Task: estimate the rMS-RPBEl result for MnNi₆Ga in P4/mmm (remark: doubtful: it includes the strain energy of another functional's geometry).
Answer: formation energy -0.2 eV per atom

Task: estimate the r2SCAN meta-GGA result for SrEu₂UO₆ in P2₁/c.
Answer: formation energy -3.4 eV per atom

Task: estimate the r2SCAN meta-GGA result for Sc₇In₃ in Immm.
Answer: formation energy -0.4 eV per atom

Q: What does r2SCAN meta-GGA give for Ba₂Cu₃RhF₁₂ in R3̄m?
A: The formation energy is -2.5 eV per atom.

Task: estimate the HSE06 hybrid DFT result for Ba2Al3GaSe8 in Pm.
Answer: formation energy -1.4 eV per atom

Q: What does r2SCAN meta-GGA give for KHg₂InF₈ in P1̄?
A: The formation energy is -2.2 eV per atom.

Q: What does r2SCAN+SOC give for Zr₅In₂C₃ in R3̄m (remark: doubtful: it includes the strain energy of another functional's geometry)?
A: The formation energy is -0.9 eV per atom.

Task: estimate the r2SCAN meta-GGA result for PbZn₄Te₂Se₃ in Cm.
Answer: formation energy -0.6 eV per atom

Q: What does r2SCAN meta-GGA give for V₅Cu₄ in I4/mmm?
A: The formation energy is 0.0 eV per atom.

Q: What does HSE06+D3 give for Rb₂CuFeCl₆ in Fm3̄m?
A: The formation energy is -1.6 eV per atom.

Task: estimate the r2SCAN meta-GGA result for ZnBe₃Te₄ in P4̄3m.
Answer: formation energy -0.5 eV per atom

Task: estimate the SevenNet-0 (machine-learned potential) result for TiZrZn₂ in P4/mmm.
Answer: formation energy -0.2 eV per atom

Task: estimate the r2SCAN meta-GGA result for YTiMnGe2 in I-4m2.
Answer: formation energy -0.7 eV per atom

Q: What does GGA-PBEsol give for La₅Ag₄ in C2/m?
A: The formation energy is -0.2 eV per atom.

Task: estimate the PET-MAD-S 1.6 (machine-learned potential) result for Ir₇Zn in Fm3̄m.
Answer: formation energy 0.0 eV per atom

Task: estimate the r2SCAN meta-GGA result for Cr(SH)S in Pnma.
Answer: formation energy -0.7 eV per atom

Task: estimate the GGA-PBEsol result for PbB₂SeS₃ in C2.
Answer: formation energy -0.4 eV per atom

Q: What does r2SCAN meta-GGA give for Y2Au2Si3 in Cmcm?
A: The formation energy is -0.7 eV per atom.

Task: estimate the GGA-PBEsol result for NaAgTe in P6₃/mmc.
Answer: formation energy -0.5 eV per atom

Q: What does RPA@r2SCAN give for Y₂SiSe in P4/mmm?
A: The formation energy is -1.5 eV per atom.

Q: What does r2SCAN+rVV10 give for C₁₄H₁₅NO₂ in P1̄?
A: The formation energy is -0.1 eV per atom.

Q: What does r2SCAN+rVV10 give for a random solid solution of HgCdTe (37.1% Hg) in F4̄3m?
A: The formation energy is -0.4 eV per atom.

Q: What does r2SCAN meta-GGA give for AlSnO3 in P-31m?
A: The formation energy is -2.4 eV per atom.

Task: estimate the rMS-RPBEl result for CsAgH₄N₂ in Pm (remark: doubtful: it includes the strain energy of another functional's geometry).
Answer: formation energy 0.1 eV per atom

Task: estimate the r2SCAN+rVV10 result for TeSe₂ in P2₁.
Answer: formation energy 0.0 eV per atom

Q: What does r2SCAN+U give for CrTaO₄ in P2/m?
A: The formation energy is -2.8 eV per atom.

Q: What does r2SCAN meta-GGA give for Ni₃Cu₂Ga in Cmmm?
A: The formation energy is -0.2 eV per atom.

Task: estimate the GGA-PBEsol result for Co2RuNi2Al5 in P4mm.
Answer: formation energy -0.6 eV per atom

Q: What does r2SCAN meta-GGA give for a random solid solution of ScInN (63.1% Sc) in Fm3̄m?
A: The formation energy is -1.3 eV per atom.

Task: estimate the GGA-PBEsol result for NiCo₂CuSn₄ in C2/m.
Answer: formation energy -0.1 eV per atom

Q: What does r2SCAN meta-GGA give for CdGaSbSe in R3m?
A: The formation energy is -0.5 eV per atom.

Task: estimate the r2SCAN meta-GGA result for Mn₃GeO₆ in R3.
Answer: formation energy -2.0 eV per atom